Simulation summary

Compound, Symmetry, Method, Density [g/cm3], E_coh [eV atom⁻¹]
Sc2TiO5, Cmc21, r²SCAN, 3.62, 7.03